MnRh2O5H in P-6m2 was studied in r2SCAN+rVV10, by a search for non-collinear orders, where its total magnetic moment allowing for noncollinear order equals 0.00 μB per formula unit.
YCu6O8 in Fm-3m was studied in r2SCAN+U, by a search for non-collinear orders, where its total magnetic moment allowing for noncollinear order equals 1.02 μB per formula unit.
antiperovskite Mn₃AgN was studied in r2SCAN, by a search for non-collinear orders, where its total magnetic moment allowing for noncollinear order equals 6.97 μB per formula unit.